DFT results

[PBEsol] Al1 As1 B1 N1 (space group R3m, #160), (0001)-plane biaxial strain: -3%: strain perpendicular to the (0001) plane = 1.107 %
[rev-vdW-DF2] B1 N1 (space group P-6m2, #187), (0001)-plane biaxial strain: +3%: strain perpendicular to the (0001) plane = 0.019 %